Simulation summary

Calculations on the In_Cd defect in tetragonal MgCdGe2As4 (space group I-4) with r2SCAN+rVV10 with HSE06 band edges yield a (0/+1) CTL above the VBM of 1.10 eV and a (0/+1) CTL below the CBM of 0.01 eV. Calculations on orthorhombic La5Si2P2 (space group Cmce) with r2SCAN+rVV10 yield a shear elastic modulus of 30.1 GPa, a modulus of elasticity of 78.9 GPa, a Poisson ratio (ν) of 0.31, a ρ of 5.61 g/cm3, a hydrostatic bulk modulus of 69.3 GPa and an elastic anisotropy index Aᵁ of 0.84. Calculations on P substituting for C (site 1 of 4) in Ge7Si5C4 (space group P1) (1 in 8) with r2SCAN+SOC (remark: doubtful: it includes the strain energy of another functional's geometry) yield a ΔE_sub of -1.21 eV. Calculations on the Te_Sb defect in hexagonal CaCuSb (space group P6_3/mmc) with r2SCAN with HSE06 band edges yield a (0/+1) CTL above the VBM of 0.28 eV and a (0/+1) CTL below the CBM of 0.01 eV. Calculations on Ba2SrIn2As4 (space group C2/m) with r2SCAN+rVV10 yield a 44 component of the elastic stiffness tensor in Voigt notation of 14.5 GPa, a 55 component of the elastic stiffness tensor in Voigt notation of 21.0 GPa, a 66 component of the elastic stiffness tensor in Voigt notation of 28.1 GPa, a 15 component of the elastic stiffness tensor in Voigt notation of -0.9 GPa, a 25 component of the elastic stiffness tensor in Voigt notation of -3.5 GPa and a 35 component of the elastic stiffness tensor in Voigt notation of 5.0 GPa. Calculations on hexagonal Ti2Sn (space group P6_3/mmc) ((0001)-plane biaxial strain: -3%) with GGA-PBEsol (remark: without LO-TO splitting) yield a maximum zone-center phonon frequency (no LO-TO splitting) of 304 cm⁻¹. Calculations on monoclinic Mn2ZrF8 (space group C2/m) with r2SCAN+U shifted to the HSE06 gap yield a zero-frequency electronic refractive index of 1.53, an optical permittivity ε_opt of 2.35, a real part of the complex refractive index at 589 nm of 1.55, a static electronic birefringence of 0.027, a Δn(589 nm) of 0.029 and an Abbe number (νd) of 65. With r2SCAN+rVV10, we obtain for Ru2I5Cl (space group Amm2) a solar absorptance at zero transmittance of 70 %, a daylight transmittance of a 10 nm film of 47 %, a width of the hyperbolic region of 0.00 eV and a mean ε2 over 800–2500 nm (interband only, no Drude term) of 2.5.